Ni1 Pd1 Te1 [Pnma, orthorhombic] by r²SCAN => Im ε_inter at ħω = 0.5 eV 56, Im ε_inter at ħω = 0.75 eV 40, Im ε_inter at ħω = 1 eV 39, Im ε_inter at ħω = 1.25 eV 33, Im ε_inter at ħω = 1.5 eV 25, Im ε_inter at ħω = 2 eV 15
Cl6 Co1 Pu1 Tl1 [Cc, monoclinic] by r2SCAN+U => calculated minimum direct energy gap 2.01 eV, calculated band gap with SOC 1.81 eV
Au4 Ge3 Mg1 Sr2 [P-4m2, tetragonal] by r²SCAN => DOS at the Fermi level 0.42 per eV per atom
Cu2 Pd1 Zr1 [Cmcm, orthorhombic] by r²SCAN => average Zr Bader charge 1.66 e, average Pd Bader charge -0.90 e, average Cu Bader charge -0.38 e
C1 F1 La1 O3 [P-62m, hexagonal], vacancy on the O sublattice (V_O), site 3g at 0.42 0 0.5 by HSE (remark: The perfect crystal gains by a distortion that a defect or a carrier set off in another calculation, so it is probably unstable at 0 K, and these numbers are for the undistorted form) => ε(2+/1+) − E_v 2.75 eV, E_c − ε(2+/1+) 4.09 eV, ε(1+/0) − E_v 2.89 eV, E_c − ε(1+/0) 3.95 eV, ε(0/1-) − E_v 5.81 eV, E_c − ε(0/1-) 1.03 eV
Sc2VRu3 [Cmmm] by r²SCAN => ΔH_f -0.55 eV atom⁻¹
zircon-type HfSiO₄, Mo dopant on a Si site (Mo_Si) by r2SCAN with HSE06 band edges => emission linewidth at 300 K for hole capture by the 0 charge state 0.73 eV
BiAlO4 [Cmmm], (010) surface, ending in O over BiAlO2 by r²SCAN => perpendicular relaxation of the outermost oxygen atoms away from the slab's central plane 0.06 Å
B1 Ge2 Ru2 Y1 [P4/mmm, tetragonal] by r²SCAN => G 83.0 GPa, E-modulus 214 GPa, transverse contraction ratio 0.29, crystal density 7.97 g/cc, K 170 GPa, A^U 1.3
Ag2 Br8 Ir1 K1 [P-1, triclinic] by r2SCAN+rVV10 => ⟨V_Bader⟩(K) 20.5 Å³, ⟨V_Bader⟩(Ag) 19.4 Å³, ⟨V_Bader⟩(Ir) 16.1 Å³, ⟨V_Bader⟩(Br) 32.2 Å³
As2 Rh1 Sc2 [P6₃/mmc, hexagonal] by r²SCAN => average Sc Bader charge 1.62 e, average Rh Bader charge -0.87 e, average As Bader charge -1.19 e
Bi1 Br6 Gd1 [C2, monoclinic] by r2SCAN+rVV10 => m_h at 2° to the (100) plane normal 1.4 m_0, hole effective mass at 2° from the c axis 2.5 m_0, m_h* along b 3.1 m_0